{"compound": "CaSeF₆", "space_group": "R3̄", "system": "conduction-band electrons", "method": "HSE06 with spin–orbit coupling", "thermoelectric power at 300 K and a carrier density of 1e+18 cm⁻³ [μV/K]": -713, "thermoelectric power at 300 K and a carrier density of 1e+19 cm⁻³ [μV/K]": -515, "thermoelectric power at 300 K and a carrier density of 1e+20 cm⁻³ [μV/K]": -320, "thermoelectric power at 300 K and a carrier density of 1e+21 cm⁻³ [μV/K]": -146}